Simulation summary

Al3Sn (Pm-3m, No. 221) by DFT-LDA → conventional cell volume 73.75 Å³, number of formula units Z 1, volume per atom 18.44 Å³
BaZn3Ga (I4mm, No. 107) by PET-OMat-S (machine-learned potential) → unit-cell volume 227.6 Å³, number of formula units Z 2, volume per atom 22.76 Å³
tetragonal silicon disulfide by DFT (r2SCAN) → unit cell volume 267.2 Å³, number of atoms in the cell 12
Ca2Au2Al (C2/c, No. 15) by DFT (r2SCAN) → volume of the conventional unit cell 466.0 Å³, number of formula units Z 4
Mg2Ta2V2O9 (P-3c1, No. 165) by hybrid DFT (HSE06) → cell volume V 327.9 Å³, number of formula units Z 2
TiRhCu (C2/c) by DFT (r2SCAN) → cell volume V (12 atoms) 166.0 Å³
Sm9Ga4 (I4/m, No. 87) by DFT (r2SCAN) → volume of the unit cell (26 atoms) 723.1 Å³, volume per atom 27.81 Å³
NbVAl2 (I4/mmm) by DFT (PBEsol) → unit-cell volume (8 atoms) 121.4 Å³
Pb3GeSe6 (Pm, No. 6) by rev-vdW-DF2 → conventional cell volume 275.1 Å³, number of formula units Z 1
KNbI6 (R-3, No. 148) by r2SCAN+rVV10 → volume of the conventional unit cell (hexagonal axes) 1002 Å³, number of formula units Z 3
TiMoSi4 (Amm2, No. 38) by DFT (PBEsol) → unit cell volume (12 atoms) 166.3 Å³
IrGe4 (P3_121, No. 152) by hybrid DFT (HSE06) → unit cell volume 260.6 Å³, number of formula units Z 3, volume per atom 17.37 Å³
CaMgSi (Pnma) by DFT (r2SCAN) → conventional cell volume 272.4 Å³, number of formula units Z 4
Be2CrO4H (P-3m1, No. 164) by r2SCAN+rVV10 → unit cell volume 60.08 Å³, number of formula units Z 1
IrZn4C3 (P-3, No. 147) by DFT (r2SCAN) → volume of the conventional unit cell 985.6 Å³, number of atoms in the cell 80
Zr3NbN4 (P4/mmm, No. 123) by PET-OMat-S (machine-learned potential) → unit cell volume (8 atoms) 95.02 Å³
cubic calcium titanium oxide by hybrid DFT (HSE06) → unit-cell volume (Z = 1) 56.75 Å³
Ta5NbS6 (P-31m, No. 162) by hybrid DFT (HSE06) → unit-cell volume (Z = 1) 181.5 Å³
C5N4 (R3c, No. 161) by DFT-LDA → volume of the unit cell (hexagonal axes, Z = 6) 677.4 Å³, volume per atom 12.55 Å³
TiMnCo3SnSb (R3m) by DFT (r2SCAN) → cell volume (hexagonal axes, 21 atoms) 311.8 Å³
NaMgP (P-43m, No. 215) by HSEsol → conventional cell volume 253.6 Å³, number of atoms in the cell 12
FeCu (P4/mmm, No. 123) by DFT (PBEsol) → unit cell volume 22.56 Å³, number of formula units Z 1, volume per atom 11.28 Å³
LiNO3 (lithium nitrate) (R-3c, No. 167) by MACE-MPA-0 (machine-learned potential) → volume of the conventional unit cell (hexagonal axes, Z = 6) 310.4 Å³
Ni2SSe (P3m1, No. 156) by SevenNet-0 (machine-learned potential) → volume of the unit cell 67.63 Å³, number of formula units Z 1